Computed values

* hexagonal TiPt7 [P-6m2, no. 187]: PET-OMat-S (machine-learned potential) unit-cell volume 124.8 Å³, number of atoms in the cell 8, volume per atom 15.60 Å³
* monoclinic ZrNb2Te6 [C2/m, no. 12]: r2SCAN+rVV10 unit-cell volume (18 atoms) 505.1 Å³
* orthorhombic LiScNiAl3 [Cmcm, no. 63]: DFT (PBE) unit-cell volume (Z = 4) 398.6 Å³
* monoclinic RuPt2Al4 [C2/m, no. 12]: OFR2 unit-cell volume (Z = 2) 209.6 Å³
* orthorhombic RbNaH2I4 [I222, no. 23]: DFT (PBEsol) unit-cell volume (16 atoms) 550.9 Å³
* InAl2B2As5 [Imm2]: HSE06 hybrid DFT unit-cell volume (Z = 2) 392.5 Å³
* trigonal Ca2H3Br [P-3m1, no. 164]: MACE-MPA-0 (machine-learned potential) unit-cell volume (6 atoms) 91.49 Å³
* tetragonal LiAlTe2 (lithium aluminum telluride) [I-42d, no. 122]: DFT (PBEsol) unit-cell volume 472.6 Å³, number of formula units Z 4, volume per atom 29.54 Å³
* trigonal CaI2 (calcium iodide) [P-3m1, no. 164]: r2SCAN+rVV10 unit-cell volume (3 atoms) 120.5 Å³
* orthorhombic GaRhSe3 [Pnma, no. 62]: r2SCAN+rVV10 unit-cell volume (20 atoms) 470.2 Å³
* hexagonal NaSrSb [P-62m, no. 189]: rev-vdW-DF2 unit-cell volume (Z = 3) 287.4 Å³
* monoclinic Cu2CdGeTeS3 [Cm, no. 8]: r2SCAN meta-GGA unit-cell volume 348.3 Å³, number of formula units Z 2
* tetragonal Ca2Ir4CdSi3 [P-4m2, no. 115]: SevenNet-l3i5 (machine-learned potential) unit-cell volume (10 atoms) 180.4 Å³, volume per atom 18.04 Å³
* tungstenite (tungsten disulfide) [P63/mmc, no. 194]: vdW-DF-cx unit-cell volume (Z = 2) 105.9 Å³
* orthorhombic ZrTaMo2Si4 [Pmm2, no. 25]: r2SCAN meta-GGA unit-cell volume (8 atoms) 126.4 Å³
* orthorhombic TaRuSi [Pnma, no. 62]: PET-MAD-S 1.6 (machine-learned potential) unit-cell volume (Z = 4) 174.2 Å³
* CsRbSiBrI5 [Imm2]: SevenNet-0 (machine-learned potential) unit-cell volume (Z = 2) 760.4 Å³
* tetragonal Rb2PI5 [I4mm, no. 107]: HISS unit-cell volume 721.6 Å³, number of formula units Z 2
* monoclinic Tl2PbZrSe4 [C2/c, no. 15]: r2SCAN+rVV10 unit-cell volume (32 atoms) 899.2 Å³, volume per atom 28.10 Å³
* tetragonal GaOsO4 [I41md, no. 109]: r2SCAN meta-GGA unit-cell volume (Z = 4) 250.1 Å³
* rhombohedral Ru2NiCu [R-3m, no. 166]: DFT (PBEsol) unit-cell volume (hexagonal axes) 147.6 Å³, number of atoms in the cell 12, volume per atom 12.30 Å³
* orthorhombic RbK2AgF4 [Cmcm, no. 63]: r2SCAN meta-GGA unit-cell volume 628.8 Å³, number of atoms in the cell 32
* Ba2Ir2RhAuB4 [C222]: PET-OMat-S (machine-learned potential) unit-cell volume (Z = 2) 363.6 Å³
* orthorhombic YCu3Al2 [Cmmm, no. 65]: BEEF-vdW unit-cell volume (Z = 2) 194.3 Å³
* tetragonal ordered Ge0.875Si0.125 [P-4m2, no. 115]: rev-vdW-DF2 unit-cell volume 188.8 Å³, number of atoms in the cell 8
* orthorhombic NaCrON [I212121, no. 24]: r2SCAN+rVV10 unit-cell volume 207.8 Å³, number of formula units Z 4
* orthorhombic AgAl3 [Pmmn, no. 59]: PET-OMAD-S (machine-learned potential) unit-cell volume (Z = 2) 129.3 Å³, volume per atom 16.16 Å³
* tetragonal SnBiO2I [I4mm, no. 107]: DFT-LDA unit-cell volume (Z = 2) 209.5 Å³, volume per atom 20.95 Å³
* orthorhombic ScTiTa2B8 [Pmmm, no. 47]: r2SCAN meta-GGA unit-cell volume (Z = 1) 109.0 Å³
* Ni2PdSi4 [R-3m]: r2SCAN meta-GGA unit-cell volume (hexagonal axes) 285.0 Å³, number of atoms in the cell 21
* trigonal MgCdHg2S4 [P3m1, no. 156]: r2SCAN meta-GGA unit-cell volume 200.3 Å³, number of formula units Z 1
* tetragonal BaPd2Zn2 [I4/mmm, no. 139]: r2SCAN meta-GGA unit-cell volume (Z = 2) 211.9 Å³